DFT results

Calculations on ordered Ge0.25Si0.75 (No. 156) with SevenNet-l3i5 (machine-learned potential) yield a unit cell volume (12 atoms) of 254.6 Å³ and a volume per atom of 21.22 Å³. Calculations on SiSe (Cmc21) with HSE06+D3 yield a unit cell volume of 185.4 Å³, a number of formula units Z of 4 and a volume per atom of 23.17 Å³. With GFN1-xTB (tight binding), we obtain for α-germanium a unit cell volume (8 atoms) of 195.1 Å³. With HSE, we obtain for Ba3Zr2O7 (I4/mmm) a unit cell volume (Z = 2) of 382.8 Å³.